Simulation summary

interface between Na and Si(100) by r2SCAN with HSE06 band edges -> n-type Schottky barrier 0.744 eV, p-type Schottky barrier 0.375 eV [observed: Na on Si: Schottky barrier for electrons 0.43 eV (300 K, n-type)]